Simulation summary

PbSe3 (P21/m, No. 11) / HSE06+SOC / Seebeck coefficient at zero doping and T = 300 K: 125 μV K⁻¹ / Seebeck coefficient at zero doping and T = 600 K: 105 μV K⁻¹ / Seebeck coefficient at zero doping and T = 900 K: 100 μV K⁻¹
Sc3RhC4 (C2/m, No. 12) / r2SCAN+SOC (remark: The undoped crystal's own electrons and holes change the coefficient by 10 μV/K or more up to 10²¹ per cm³ at 300 K, up to 10²¹ at 600 K and up to 10²¹ at 900 K, and the second set's often at heavier doping and lower temperature too. Those values hang on the overlap, and on giving electrons and holes the same relaxation time. r2SCAN can close a real gap) / S (undoped, third-best conducting axis, 300 K): 2 μV K⁻¹ / S (undoped, third-best conducting axis, 600 K): 10 μV K⁻¹ / S (undoped, third-best conducting axis, 900 K): 20 μV K⁻¹
SrAg6F8 (R-3) / r2SCAN+SOC (remark: The undoped crystal's own electrons and holes change the coefficient by 10 μV/K or more up to 10¹⁸ per cm³ at 600 K and up to 10¹⁹ at 900 K, and the second set's often at heavier doping and lower temperature too. Those values, of which some even have their sign reversed, hang on the gap, and on giving electrons and holes the same relaxation time. r2SCAN usually makes a gap too narrow. HSE06 gives these bands a gap of 2.39 eV; The holes are so heavy that they may hop rather than move in bands, which the calculation assumes) / intrinsic Saa(900 K): -615 μV K⁻¹ / undoped c-axis Seebeck coefficient at 900 K: -626 μV K⁻¹
InSbTe3 (P21/m, No. 11) / r2SCAN+SOC (remark: The undoped crystal's own electrons and holes change the coefficient by 10 μV/K or more up to 10²⁰ per cm³ at 300 K, up to 10²¹ at 600 K and up to 10²¹ at 900 K, and the second set's often at heavier doping and lower temperature too. Those values, of which some even have their sign reversed, hang on the overlap, and on giving electrons and holes the same relaxation time. r2SCAN can close a real gap. HSE06 gives these bands no gap) / Seebeck coefficient α (undoped, direction of maximum σ, T = 300 K): 2 μV K⁻¹ / Seebeck coefficient α (undoped, direction of maximum σ, T = 600 K): -31 μV K⁻¹ / Seebeck coefficient α (undoped, direction of maximum σ, T = 900 K): -41 μV K⁻¹ / 300 K undoped thermopower along the axis of second-highest σ: -8 μV K⁻¹ / 600 K undoped thermopower along the axis of second-highest σ: -43 μV K⁻¹ / 900 K undoped thermopower along the axis of second-highest σ: -74 μV K⁻¹
Cd3ZnTe4 (I-42m, No. 121) / HSE06+SOC / intrinsic Saa(900 K): -517 μV K⁻¹ / undoped c-axis Seebeck coefficient at 900 K: -504 μV K⁻¹
TaFeP (Pnma, No. 62) / r2SCAN+SOC (remark: The undoped crystal's own electrons and holes change the coefficient by 10 μV/K or more up to 10²¹ per cm³ at 300 K, up to 10²¹ at 600 K and up to 10²¹ at 900 K, and the second set's often at heavier doping and lower temperature too. Those values, of which some even have their sign reversed, hang on the overlap, and on giving electrons and holes the same relaxation time. r2SCAN can close a real gap. HSE06 gives these bands no gap) / intrinsic Saa(300 K): 0 μV K⁻¹ / intrinsic Saa(600 K): -1 μV K⁻¹ / intrinsic Saa(900 K): -4 μV K⁻¹ / Seebeck coefficient Sb of the undoped material at 300 K: -13 μV K⁻¹ / Seebeck coefficient Sb of the undoped material at 600 K: -18 μV K⁻¹ / Seebeck coefficient Sb of the undoped material at 900 K: -16 μV K⁻¹
InGeSe (R-3m, No. 166) / r2SCAN+SOC (remark: The undoped crystal's own electrons and holes change the coefficient by 10 μV/K or more up to 10¹⁸ per cm³ at 600 K and up to 10¹⁹ at 900 K, and the second set's often at heavier doping and lower temperature too. Those values hang on the gap, and on giving electrons and holes the same relaxation time. r2SCAN usually makes a gap too narrow. HSE06 gives these bands a gap of 0.71 eV) / intrinsic Saa(300 K): -666 μV K⁻¹ / intrinsic Saa(600 K): -360 μV K⁻¹ / intrinsic Saa(900 K): -264 μV K⁻¹ / undoped c-axis Seebeck coefficient at 600 K: 43 μV K⁻¹ / undoped c-axis Seebeck coefficient at 900 K: 56 μV K⁻¹
Cu2InGaO4 (P-3m1) / r2SCAN+SOC (remark: The undoped crystal's own electrons and holes change the coefficient by 10 μV/K or more up to 10¹⁸ per cm³ at 600 K and up to 10¹⁹ at 900 K, and the second set's often at heavier doping and lower temperature too. Those values, of which some even have their sign reversed, hang on the gap, and on giving electrons and holes the same relaxation time. r2SCAN usually makes a gap too narrow. HSE06 gives these bands a gap of 1.86 eV) / Seebeck coefficient at zero doping and T = 600 K: -404 μV K⁻¹ / Seebeck coefficient at zero doping and T = 900 K: -251 μV K⁻¹
SrCuScSe3 (P21/m, No. 11) / r2SCAN+SOC (remark: The undoped crystal's own electrons and holes change the coefficient by 10 μV/K or more up to 10¹⁸ per cm³ at 600 K and up to 10¹⁹ at 900 K, and the second set's often at heavier doping and lower temperature too. Those values, of which some even have their sign reversed, hang on the gap, and on giving electrons and holes the same relaxation time. r2SCAN usually makes a gap too narrow. HSE06 gives these bands a gap of 1.27 eV) / Seebeck coefficient at zero doping and T = 300 K: -233 μV K⁻¹ / Seebeck coefficient at zero doping and T = 600 K: -153 μV K⁻¹ / Seebeck coefficient at zero doping and T = 900 K: -121 μV K⁻¹
TbIrSi3 (I4mm, No. 107) / r2SCAN+SOC (remark: The undoped crystal's own electrons and holes change the coefficient by 10 μV/K or more up to 10²¹ per cm³ at 300 K, up to 10²¹ at 600 K and up to 10²¹ at 900 K, and the second set's often at heavier doping and lower temperature too. Those values hang on the overlap, and on giving electrons and holes the same relaxation time. In the DFT code and without spin-orbit coupling, HSE06 gives these bands no gap) / intrinsic Saa(300 K): 2 μV K⁻¹ / intrinsic Saa(600 K): 2 μV K⁻¹ / intrinsic Saa(900 K): 1 μV K⁻¹ / undoped c-axis Seebeck coefficient at 300 K: 4 μV K⁻¹ / undoped c-axis Seebeck coefficient at 600 K: 7 μV K⁻¹ / undoped c-axis Seebeck coefficient at 900 K: 12 μV K⁻¹
PdAs2 (Pa-3) / HSE06+SOC / Seebeck coefficient at zero doping and T = 300 K: 14 μV K⁻¹ / Seebeck coefficient at zero doping and T = 600 K: 25 μV K⁻¹ / Seebeck coefficient at zero doping and T = 900 K: 30 μV K⁻¹
HfTiSe4 (P2/m, No. 10) / HSE06+SOC / Seebeck coefficient at zero doping and T = 300 K: 236 μV K⁻¹ / Seebeck coefficient at zero doping and T = 600 K: 109 μV K⁻¹ / Seebeck coefficient at zero doping and T = 900 K: 67 μV K⁻¹
ThRh2 (P63/mmc, No. 194) / r2SCAN+SOC (remark: The undoped crystal's own electrons and holes change the coefficient by 10 μV/K or more up to 10²¹ per cm³ at 300 K, up to 10²¹ at 600 K and up to 10²¹ at 900 K, and the second set's often at heavier doping and lower temperature too. Those values, of which some even have their sign reversed, hang on the overlap, and on giving electrons and holes the same relaxation time. HSE06 gives these bands no gap) / Seebeck coefficient at zero doping and T = 300 K: -5 μV K⁻¹ / Seebeck coefficient at zero doping and T = 600 K: -5 μV K⁻¹ / Seebeck coefficient at zero doping and T = 900 K: -6 μV K⁻¹
Cu2HgGeTe2Se2 (C2) / r2SCAN+SOC (remark: The undoped crystal's own electrons and holes change the coefficient by 10 μV/K or more up to 10¹⁹ per cm³ at 300 K, up to 10²⁰ at 600 K and up to 10²⁰ at 900 K, and the second set's often at heavier doping and lower temperature too. Those values, of which some even have their sign reversed, hang on the overlap, and on giving electrons and holes the same relaxation time. r2SCAN can close a real gap. HSE06 gives these bands a gap of 0.34 eV) / Seebeck coefficient α (undoped, direction of maximum σ, T = 300 K): -23 μV K⁻¹ / Seebeck coefficient α (undoped, direction of maximum σ, T = 600 K): -55 μV K⁻¹ / Seebeck coefficient α (undoped, direction of maximum σ, T = 900 K): -67 μV K⁻¹ / 300 K undoped thermopower along the axis of second-highest σ: -75 μV K⁻¹ / 600 K undoped thermopower along the axis of second-highest σ: -75 μV K⁻¹ / 900 K undoped thermopower along the axis of second-highest σ: -68 μV K⁻¹
BaTaS3 (P63/mmc, No. 194) / r2SCAN+SOC (remark: The undoped crystal's own electrons and holes change the coefficient by 10 μV/K or more up to 10²¹ per cm³ at 300 K, up to 10²¹ at 600 K and up to 10²¹ at 900 K, and the second set's often at heavier doping and lower temperature too. Those values, of which some even have their sign reversed, hang on the overlap, and on giving electrons and holes the same relaxation time. r2SCAN can close a real gap) / Seebeck coefficient at zero doping and T = 300 K: 0 μV K⁻¹ / Seebeck coefficient at zero doping and T = 600 K: 3 μV K⁻¹ / Seebeck coefficient at zero doping and T = 900 K: 4 μV K⁻¹
YScO2Te (P21/m, No. 11) / HSE06+SOC / Seebeck coefficient α (undoped, direction of maximum σ, T = 900 K): 747 μV K⁻¹ / 900 K undoped thermopower along the axis of second-highest σ: -576 μV K⁻¹ / S (undoped, third-best conducting axis, 900 K): -871 μV K⁻¹